Computed values

Mn₄Co₂GeSi (space group P-4m2, tetragonal) by r2SCAN meta-GGA -> K_0 136 GPa
Zr11TiSn6 (space group P-31m) by r2SCAN meta-GGA -> volume 21.9 A^3/atom
Sr14Sn3P12 (space group R3) by r²SCAN+rVV10 -> modulus of rigidity (G) 28.8 GPa, modulus of elasticity 71.5 GPa, Poisson coefficient 0.24, mass density 4.07 g cm⁻³, hydrostatic bulk modulus 45.9 GPa, elastic anisotropy (universal index) 0.14
ScMnFeSi2 (space group I-4m2) by r2SCAN meta-GGA -> bare intraband plasma frequency ħω_p 3.62 eV, minimum unscreened plasma energy over polarizations 3.16 eV, lowest plasmon energy ħω_pl 18.37 eV, localized surface plasmon resonance quality factor −ε_1/ε_2 at 633 nm 0.01, solar absorptance at zero transmittance 45 %, visible light transmission (VLT) through a 10 nm film 28 %
ordered Al₀.₇₅Ga₀.₂₅Sb (space group P-43m, cubic) by PET-OMat-S (machine-learned potential) -> E_mix (ref. GaSb and AlSb, both F-43m) 1.722 meV atom⁻¹
Bi₂GeS₄ (space group R-3m, rhombohedral), aluminum interstitial by a hydrogen-like model (on r²SCAN+rVV10's band mass) (remark: a hydrogen-like estimate) -> position of the defect's donor level below E_CBM 0.00 eV, distance of the deepest charge transition level from the closer band edge 0.01 eV
FeNiPtCu intermetallic (space group I-4m2, tetragonal) by r2SCAN meta-GGA -> formation energy -0.21 eV atom⁻¹
MnP-type zirconium monotelluride, shear strain of +1.5% between the [010] and [001] directions by HSE06 hybrid DFT -> electronic density of states near the Fermi level (within about 0.2 eV) 0.292 states/eV per atom